CaZrO3 (P4mm) | r²SCAN shifted to the HSE06 gap | refractive index extrapolated to infinite wavelength 1.92 | optical dielectric constant 3.70 | refractive index at 589 nm 1.96 | static electronic birefringence 0.001 | 589 nm birefringence 0.001 | constringence 40 [experiment: CaZrO3 (orthorhombic perovskite, Pnma): refractive index 2.05 (at 589 nm, least principal value)]